Calculated properties

With r2SCAN with HSE06 band edges, we obtain for a S_Ge center in argyrodite Ag8GeS6 (remark: further charges may be stable) a zero-phonon transition energy for electron capture by the q = +1 defect of 0.93 eV, a relaxation energy E_rel (electron capture, initial charge +1) of 0.39 eV, an average phonon energy ⟨ħω⟩ for electron trapping at a defect of charge +1 of 22 meV, a classical activation energy for non-radiative electron capture by a centre of charge +1 of 0.19 eV, an Eem (radiative e⁻ capture, initial charge +1) of 0.54 eV and a FWHM at 300 K of the luminescence from electron capture by a centre of charge +1 of 0.34 eV. Calculations on Sm on Al's site in Al2GeO4F2 (Pnma) with r2SCAN with HSE06 band edges yield a zero-phonon transition energy for electron capture by the q = +1 defect of 5.20 eV, a relaxation energy E_rel (electron capture, initial charge +1) of 1.63 eV, an average phonon energy ⟨ħω⟩ for electron trapping at a defect of charge +1 of 67 meV, a lower bound on the HR factor for electron capture at charge +1 of 24.4, a classical activation energy for non-radiative electron capture by a centre of charge +1 of 1.96 eV and an Eem (radiative e⁻ capture, initial charge +1) of 3.57 eV. Calculations on Al on C's site in 3C-SiC (F-43m) with r2SCAN with HSE06 band edges (remark: further charges may be stable) yield a zero-phonon line for hole capture in charge state -1 of 1.97 eV, a Franck–Condon shift for hole capture at charge -1 of 0.30 eV, a mean energy of the phonons coupled to hole capture by a centre of charge -1 of 78 meV, a HR factor S, lower limit (h⁺ capture, charge state -1) of 3.8, a classical energy barrier for hole capture by multiphonon emission at charge -1 of 2.32 eV and an emission peak energy for radiative hole capture in charge state -1 of 1.67 eV. With r2SCAN with HSE06 band edges, we obtain for a C_O center in kotoite (Mg3(BO3)2) (4g (0.25, 0.68, 0)) (remark: further charges may be stable) a zero-phonon transition energy for electron capture by the q = 0 defect of 4.20 eV, a relaxation energy E_rel (electron capture, initial charge 0) of 1.17 eV, an average phonon energy ⟨ħω⟩ for electron trapping at a defect of charge 0 of 93 meV, a lower bound on the HR factor for electron capture at charge 0 of 12.6 and an Eem (radiative e⁻ capture, initial charge 0) of 3.03 eV.